First-principles data

Al5 As7 Ga3 P1 (space group R3m, #160) (at 4.5 GPa) was studied in r2SCAN meta-GGA, where its average electron effective mass equals 0.33 m_e.

Within r2SCAN meta-GGA, Al1 Be1 H6 K1 (space group P312, #149) is found to have an average electron effective mass of 0.56 m_e.

PbSn4O9 (space group C2) was studied in vdW-DF3-opt2, where its average electron effective mass equals 1.61 m_e.

Within r²SCAN+D3(BJ), F5 Rb1 (space group I4_1/amd, #141) (on the lattice of KF5) is found to have an average electron effective mass of 0.43 m_e.